compound  space group  method  result
HfNiZn₂  Cmcm  r2SCAN  energy above the convex hull 34 meV/atom; cohesive energy of the solid 3.81 eV atom⁻¹; N(EF) 0.52 per eV per atom; bare Sommerfeld coefficient 4.92 mJ/(mol K²); ρ_calc 10.35 g cm⁻³; formation energy E_f calculated with spin–orbit coupling (SOC) -0.324 eV atom⁻¹
Mn₃S₄  Fd3̄m  r2SCAN  energy above the convex hull 31 meV/atom; cohesive energy of the solid 4.02 eV atom⁻¹; N(EF) 0.49 per eV per atom; bare Sommerfeld coefficient 8.19 mJ/(mol K²); ρ_calc 3.68 g cm⁻³